Calculated properties

Task: estimate the r2SCAN+rVV10 with HSE06 band edges result for the hexagonal InGaO3 (11-20)/tetragonal InGaP2 (100) [zincblende (110)] interface.
Answer: valence offset (film less substrate) -2.59 eV and conduction offset (film less substrate) -1.07 eV

Q: What does revPBE give for Fe7C3 (space group Pnma)?
A: The elastic constant C33 is 396 GPa, the elastic constant C44 is 104 GPa and the elastic constant C66 is 51.6 GPa.